Calculations on Pb₂CdI₆ (P3̄1m) with HSE06+D3 yield a cell volume V of 379.6 Å³ and a number of atoms in the cell of 9.
Calculations on ZnIn₂ (I4/mcm) with PET-MAD-S 1.6 (machine-learned potential) yield a cell volume V of 262.3 Å³ and a number of atoms in the cell of 12.